First-principles data

- S4 Te1 Zr1 [P2/m, monoclinic], two-dimensional structure, number of layers: 1: r2SCAN+rVV10 energy of cleavage 0.3 J m-2
- Ag1 F6 Sn1 [P-1, triclinic]: r²SCAN m_h* (23° from c*) 3.4 m0, m_h* (8° from a) 16 m0
- Cu1 Sb1 Sn1 [F-43m, cubic]: DFT-LDA formation enthalpy 0.1 eV per atom
- C14H17NO3S [P21, monoclinic]: r2SCAN+rVV10 conduction-band density-of-states effective mass 6.7 m0, effective density of states in the conduction band at 300 K 4.3e+20 cm^-3, energy separation to the next conduction band 0.00 eV, hole effective mass 17 m0, hole density-of-states effective mass 10 m0, effective DOS N_v (T = 300 K) 8e+20 cm^-3
- SrRh2(SeO3)4 [P2/m], electrons: r2SCAN with spin–orbit coupling maximum S²σ/τ at 300 K 21 ×10¹⁰ W/(m K² s), maximum S²σ/τ at 600 K 36 ×10¹⁰ W/(m K² s), maximum S²σ/τ at 900 K 40 ×10¹⁰ W/(m K² s)
- Ge1 Ir5 Sc2 [Pbam, orthorhombic]: r²SCAN position of the reflectivity dip 690 nm, dip reflectivity R_dip 50 %
- Ag5 Al1 Zn1 [Cmcm, orthorhombic]: r²SCAN interband contribution to ε_2 at 3 eV 6.8, interband contribution to ε_2 at 5 eV 3.3
- Ag3 Cu1 Pd12 [P4/mmm, tetragonal], neutral Pd vacancy (site 2 of 5), vs. pure elements, 32 atoms/cell: GGA-PBEsol defect formation energy 1.3 eV